Simulation summary

Formula & Symmetry & Functional & Calculated E_g [eV] \\
\hline
CsSrTiI6 (cesium strontium titanium iodide) & P1, no. 1 & r2SCAN+U+rVV10 & 1.54 \\